At the HSE06 level, Na2O6TeZr (space group R-3, no. 148) shows a magnetic moment of 0.00 μB/formula unit.

According to SCAN, CoGeIrMn (space group F-43m, no. 216) has a magnetic moment of 5.01 μB/formula unit.